Experiment gives Si3W5 (I4/mcm) a heat capacity of 181.38 J/(mol K) (298.15 K). Within DFT (r2SCAN), D8m Si$_3$W$_5$ is found to have an isochoric heat capacity C$_V$ at T = 50 K of 46.4 J/(mol K), an isochoric heat capacity C$_V$ at T = 100 K of 105.6 J/(mol K), an isochoric heat capacity C$_V$ at T = 200 K of 158.4 J/(mol K), an isochoric heat capacity C$_V$ at T = 298 K of 177.6 J/(mol K), an isochoric heat capacity C$_V$ at T = 600 K of 193.6 J/(mol K) and an isochoric heat capacity C$_V$ at T = 1000 K of 197.6 J/(mol K).

Within DFT (r2SCAN), CoIn$_8$Sc$_2$ (space group No. 123) is found to have an E$_{hull}$ of 0.0 meV per atom, an atomisation energy per atom of 3.20 eV atom⁻¹, a total density of states (TDOS) at E$_F$ of 0.39 per eV per atom, a bare electronic specific heat coefficient γ of 10.0 mJ/(mol K²) and a mass density of 7.48 g/cm3.

Bi$_2$Ni (space group No. 164) was studied in r²SCAN+rVV10, where its E$_{hull}$ equals 30 meV per atom, its atomisation energy per atom equals 3.31 eV atom⁻¹, its total density of states (TDOS) at E$_F$ equals 0.48 per eV per atom, its bare electronic specific heat coefficient γ equals 3.42 mJ/(mol K²), its mass density equals 10.8 g/cm3 and its ΔE$_f$ with SOC equals 0.068 eV atom⁻¹.

Within PBEsol+DMFT, OTi$_6$ (space group No. 162) (-1% uniaxial strain along [0001]) is found to have a linear specific heat coefficient γ of 13.230 mJ/(mol K²).

Within DFT (r2SCAN), Ca$_4$Ir$_2$Mg$_3$ (space group No. 12) is found to have an E$_{hull}$ of 45 meV per atom, an atomisation energy per atom of 3.38 eV atom⁻¹, a total density of states (TDOS) at E$_F$ of 0.53 per eV per atom, a bare electronic specific heat coefficient γ of 11.34 mJ/(mol K²), a mass density of 4.34 g/cm3 and a ΔE$_f$ with SOC of -0.279 eV atom⁻¹.

Within DFT (r2SCAN), Mn$_3$Se$_8$Ti$_3$ (space group No. 166) is found to have an E$_{hull}$ of 54 meV per atom, an atomisation energy per atom of 4.26 eV atom⁻¹, a total density of states (TDOS) at E$_F$ of 0.35 per eV per atom, a bare electronic specific heat coefficient γ of 11.5 mJ/(mol K²) and a mass density of 4.93 g/cm3.

Sr3In2Sn2 (space group C2/m) was studied in DFT (r2SCAN), where its E$_{hull}$ equals 63 meV per atom, its atomisation energy per atom equals 3.04 eV atom⁻¹, its total density of states (TDOS) at E$_F$ equals 0.34 per eV per atom, its bare electronic specific heat coefficient γ equals 5.67 mJ/(mol K²), its mass density equals 5.07 g/cm3 and its ΔE$_f$ with SOC equals -0.662 eV atom⁻¹.

FePdZr$_2$ (space group No. 123) was studied in PBEsol+DMFT, where its linear specific heat coefficient γ equals 18.716 mJ/(mol K²).

CoIr$_3$Si$_2$ (space group No. 26) was studied in PBEsol+DMFT, where its linear specific heat coefficient γ equals 10.926 mJ/(mol K²).

Within r²SCAN+rVV10, Bi$_4$CaMg$_5$ (space group No. 164) is found to have a vibrational entropy S$_{vib}$ at T = 50 K of 71 J/(mol K), a vibrational entropy S$_{vib}$ at T = 100 K of 168 J/(mol K), a vibrational entropy S$_{vib}$ at T = 200 K of 310 J/(mol K), a vibrational entropy S$_{vib}$ at T = 298 K of 403 J/(mol K), a vibrational entropy S$_{vib}$ at T = 600 K of 573 J/(mol K) and a vibrational entropy S$_{vib}$ at T = 1000 K of 699 J/(mol K).

FrNiCoF6 (space group Imma) was studied in r²SCAN+U, where its isochoric heat capacity C$_V$ at T = 50 K equals 53.1 J/(mol K), its isochoric heat capacity C$_V$ at T = 100 K equals 106.2 J/(mol K), its isochoric heat capacity C$_V$ at T = 200 K equals 167.4 J/(mol K), its isochoric heat capacity C$_V$ at T = 298 K equals 193.5 J/(mol K), its isochoric heat capacity C$_V$ at T = 600 K equals 216.0 J/(mol K) and its isochoric heat capacity C$_V$ at T = 1000 K equals 221.4 J/(mol K).

Within DFT (r2SCAN), Au$_2$CuTi$_2$ (space group No. 12) is found to have an E$_{hull}$ of 44 meV per atom, an atomisation energy per atom of 4.36 eV atom⁻¹, a total density of states (TDOS) at E$_F$ of 0.51 per eV per atom, a bare electronic specific heat coefficient γ of 6.00 mJ/(mol K²), a mass density of 11.56 g/cm3 and a ΔE$_f$ with SOC of -0.367 eV atom⁻¹.

Within DFT (r2SCAN), SrCaAuAs (space group F-43m) is found to have a wavenumber of the lowest-lying optical phonon at the Brillouin zone centre (negative if imaginary) of 66.55 cm^-1, an orientation-averaged linear thermal expansion coefficient α$_L$(300 K) of 18.74 ppm/K, a macroscopic Grüneisen parameter at room temperature of 1.817, a heat capacity at room temperature under constant pressure of 100.36 J/(mol K) and a S at 298.15 K of 182.24 J/(mol K).

Nd3Ni2Al5 (space group Immm) (double counting: fixed, bands: r2scan, kelvin: 600) was studied in r²SCAN+DMFT at 600 K with a fixed double counting (remark: 4f levels left out), where its spectral weight on magnetic ions normalised to the total at the poorer edge of the DMFT energy gap, assigned 0 if there is no gap or a broad band sets it equals 0.00 % and its electronic heat capacity coefficient by DMFT equals 17.5 mJ/(mol K²).

Ga$_2$Se$_4$Zn (space group No. 111) was studied in DFT (r2SCAN), where its vibrational entropy S$_{vib}$ at T = 50 K equals 31.5 J/(mol K), its vibrational entropy S$_{vib}$ at T = 100 K equals 90.3 J/(mol K), its vibrational entropy S$_{vib}$ at T = 200 K equals 184.8 J/(mol K), its vibrational entropy S$_{vib}$ at T = 298 K equals 248.5 J/(mol K), its vibrational entropy S$_{vib}$ at T = 600 K equals 366.8 J/(mol K) and its vibrational entropy S$_{vib}$ at T = 1000 K equals 455.0 J/(mol K).

Within r²SCAN+rVV10, As$_2$SbSn$_6$Te$_3$ (space group No. 12) is found to have an E$_{hull}$ of 40 meV per atom, an atomisation energy per atom of 3.24 eV atom⁻¹, a total density of states (TDOS) at E$_F$ of 0.53 per eV per atom, a bare electronic specific heat coefficient γ of 15.1 mJ/(mol K²), a mass density of 6.76 g/cm3 and a ΔE$_f$ with SOC of -0.130 eV atom⁻¹.

Within DFT (r2SCAN), Ga$_4$IrRuSc$_2$ (space group No. 38) is found to have an E$_{hull}$ of 75 meV per atom, an atomisation energy per atom of 4.78 eV atom⁻¹, a total density of states (TDOS) at E$_F$ of 0.60 per eV per atom, a bare electronic specific heat coefficient γ of 11.44 mJ/(mol K²), a mass density of 8.26 g/cm3 and a ΔE$_f$ with SOC of -0.670 eV atom⁻¹.

AgCrS$_4$Zr (space group No. 74) was studied in DFT (r2SCAN), where its vibrational entropy S$_{vib}$ at T = 50 K equals 25.2 J/(mol K), its vibrational entropy S$_{vib}$ at T = 100 K equals 70.0 J/(mol K), its vibrational entropy S$_{vib}$ at T = 200 K equals 151.9 J/(mol K), its vibrational entropy S$_{vib}$ at T = 298 K equals 211.4 J/(mol K), its vibrational entropy S$_{vib}$ at T = 600 K equals 327.6 J/(mol K) and its vibrational entropy S$_{vib}$ at T = 1000 K equals 415.1 J/(mol K).

CMgN$_2$ (space group No. 166) was studied in DFT (r2SCAN), where its vibrational entropy S$_{vib}$ at T = 50 K equals 1.6 J/(mol K), its vibrational entropy S$_{vib}$ at T = 100 K equals 9.2 J/(mol K), its vibrational entropy S$_{vib}$ at T = 200 K equals 33.6 J/(mol K), its vibrational entropy S$_{vib}$ at T = 298 K equals 56.4 J/(mol K), its vibrational entropy S$_{vib}$ at T = 600 K equals 107.6 J/(mol K) and its vibrational entropy S$_{vib}$ at T = 1000 K equals 152.0 J/(mol K).

Within DFT (r2SCAN), LaSi$_2$SrZn$_2$ (space group No. 164) is found to have an E$_{hull}$ of 0.0 meV per atom, an atomisation energy per atom of 3.63 eV atom⁻¹, a total density of states (TDOS) at E$_F$ of 0.41 per eV per atom, a bare electronic specific heat coefficient γ of 5.76 mJ/(mol K²) and a mass density of 4.93 g/cm3.

Within DFT (r2SCAN), EuI$_4$O$_{12}$Pd (space group No. 1) is found to have an E$_{hull}$ of 45 meV per atom, an atomisation energy per atom of 3.24 eV atom⁻¹, a total density of states (TDOS) at E$_F$ of 0.41 per eV per atom, a bare electronic specific heat coefficient γ of 17.6 mJ/(mol K²) and a mass density of 5.53 g/cm3.

Cu$_2$La$_6$Zn (space group No. 71) was studied in DFT (r2SCAN), where its E$_{hull}$ equals 40 meV per atom, its atomisation energy per atom equals 3.77 eV atom⁻¹, its total density of states (TDOS) at E$_F$ equals 1.14 per eV per atom, its bare electronic specific heat coefficient γ equals 24.12 mJ/(mol K²) and its mass density equals 6.36 g/cm3.

Within DFT (r2SCAN), CaBe2Ge2-type As$_2$CeNi$_2$ is found to have a vibrational entropy S$_{vib}$ at T = 50 K of 18.0 J/(mol K), a vibrational entropy S$_{vib}$ at T = 100 K of 60.5 J/(mol K), a vibrational entropy S$_{vib}$ at T = 200 K of 129.5 J/(mol K), a vibrational entropy S$_{vib}$ at T = 298 K of 175.5 J/(mol K), a vibrational entropy S$_{vib}$ at T = 600 K of 260.0 J/(mol K) and a vibrational entropy S$_{vib}$ at T = 1000 K of 323.5 J/(mol K).

Ni$_2$PdPt$_2$Ru (space group No. 123) was studied in PBEsol+DMFT, where its linear specific heat coefficient γ equals 33.246 mJ/(mol K²).

TbFeO3 (space group Pnma) was studied in r²SCAN+U, where its vibrational entropy S$_{vib}$ at T = 50 K equals 6.5 J/(mol K), its vibrational entropy S$_{vib}$ at T = 100 K equals 24.5 J/(mol K), its vibrational entropy S$_{vib}$ at T = 200 K equals 66.0 J/(mol K), its vibrational entropy S$_{vib}$ at T = 298 K equals 101.5 J/(mol K), its vibrational entropy S$_{vib}$ at T = 600 K equals 178.5 J/(mol K) and its vibrational entropy S$_{vib}$ at T = 1000 K equals 239.5 J/(mol K).

GaInS$_2$Se$_2$Zn (space group No. 5) was studied in DFT (r2SCAN), where its vibrational entropy S$_{vib}$ at T = 50 K equals 31.5 J/(mol K), its vibrational entropy S$_{vib}$ at T = 100 K equals 85.4 J/(mol K), its vibrational entropy S$_{vib}$ at T = 200 K equals 174.3 J/(mol K), its vibrational entropy S$_{vib}$ at T = 298 K equals 236.6 J/(mol K), its vibrational entropy S$_{vib}$ at T = 600 K equals 353.5 J/(mol K) and its vibrational entropy S$_{vib}$ at T = 1000 K equals 441.7 J/(mol K).

AsLa$_3$O$_3$ (space group No. 12) was studied in DFT (r2SCAN), where its vibrational entropy S$_{vib}$ at T = 50 K equals 23.8 J/(mol K), its vibrational entropy S$_{vib}$ at T = 100 K equals 72.8 J/(mol K), its vibrational entropy S$_{vib}$ at T = 200 K equals 155.4 J/(mol K), its vibrational entropy S$_{vib}$ at T = 298 K equals 214.2 J/(mol K), its vibrational entropy S$_{vib}$ at T = 600 K equals 329.0 J/(mol K) and its vibrational entropy S$_{vib}$ at T = 1000 K equals 417.2 J/(mol K).

Y10PtAl3 (space group P63/mmc) was studied in DFT (r2SCAN), where its E$_{hull}$ equals 2 meV per atom, its atomisation energy per atom equals 4.55 eV atom⁻¹, its total density of states (TDOS) at E$_F$ equals 0.74 per eV per atom, its bare electronic specific heat coefficient γ equals 24.4 mJ/(mol K²), its mass density equals 4.93 g/cm3 and its ΔE$_f$ with SOC equals -0.433 eV atom⁻¹.

Within PBEsol+DMFT, CNNb$_4$ (space group No. 164) is found to have a linear specific heat coefficient γ of 7.572 mJ/(mol K²).

antiperovskite CSc$_3$Sn was studied in DFT (r2SCAN), where its heat capacity C$_p$ at room temperature equals 110.5 J/(mol K), its specific heat c at room temperature equals 0.417 J/(g K) and its electronic contribution to the heat capacity equals 1.5 J/(mol K).

C$_2$Sc$_3$ (space group No. 166) was studied in r²SCAN+rVV10, where its E$_{hull}$ equals 52 meV per atom, its atomisation energy per atom equals 6.21 eV atom⁻¹, its total density of states (TDOS) at E$_F$ equals 0.26 per eV per atom, its bare electronic specific heat coefficient γ equals 3.10 mJ/(mol K²) and its mass density equals 3.17 g/cm3.

Within DFT (r2SCAN), Hf$_3$Ir$_5$ (space group No. 65) is found to have an E$_{hull}$ of 15 meV per atom, an atomisation energy per atom of 7.78 eV atom⁻¹, a total density of states (TDOS) at E$_F$ of 0.44 per eV per atom, a bare electronic specific heat coefficient γ of 8.24 mJ/(mol K²), a mass density of 18.98 g/cm3 and a ΔE$_f$ with SOC of -0.935 eV atom⁻¹.